First-principles data

CAM-B3LYP run on MnN2O2 (P-3m1) (remark: another spin order may be lower) finished: total spin moment = 3.0 μB/formula unit
r²SCAN+rVV10 run on Ti2O3(C2O4) (C2/m) finished: magnetic moment = 0.00 μB/formula unit
DFT-PBEsol run on MnFe2PtNi2 (P4mm) (remark: not the ground state) finished: total magnetization = 10.44 μB per formula unit
DFT-PBEsol run on Sc3FeO6 (Cmc21) (remark: not the ground state) finished: total magnetic moment = 5.0 μB per formula unit